{"formula": "BaCs4Np3O12", "sg": "Im-3m, cubic", "xc": "r²SCAN+U", "calculated band gap [eV]": 2.12}
{"formula": "Cu2NiBr8", "sg": "P-1", "xc": "HSE06", "calculated band gap [eV]": 1.56}
{"formula": "Cl5Cs2In", "sg": "I4mm, tetragonal", "xc": "PET-OMAD-S (machine-learned potential)", "remark": "without LO-TO splitting", "highest zone-center phonon frequency [cm⁻¹]": 313}
{"formula": "Al5Ir4Mn", "sg": "P4/mmm, tetragonal", "xc": "r2SCAN", "volume [Å³ per atom]": 13.5}
{"formula": "HNPa2Se2", "sg": "Ibam, orthorhombic", "xc": "r2SCAN", "site moments (Pa) [μB]": 0.69, "site moments (N) [μB]": -0.05, "site moments (H) [μB]": 0.03, "site moments (Se) [μB]": -0.03}
{"formula": "Ge4Ir3MnSr2", "sg": "P-4m2, tetragonal", "xc": "r2SCAN", "mean Bader basin volume (Sr) [Å³]": 17.2, "mean Bader basin volume (Mn) [Å³]": 13.9, "mean Bader basin volume (Ir) [Å³]": 24.5, "mean Bader basin volume (Ge) [Å³]": 17.3}
{"formula": "Cs3PrPm2S6", "sg": "C2/m", "xc": "HSE06", "remark": "4f levels left out", "calculated least direct gap [eV]": 3.26}
{"formula": "monoclinic zirconium oxide", "sg": "P21/c, monoclinic", "case": "F_i-C_O associate", "xc": "HSE06", "remark": "C_O–F_i(0) can rearrange into a lower defect; the host may rearrange around C_O–F_i(0); C_O–F_i can rearrange into a lower defect; F_i can rearrange into a lower defect", "binding energy (positive if they attract) (C_O(+1) + F_i(-1) → C_O–F_i(0)) [eV]": 1.89}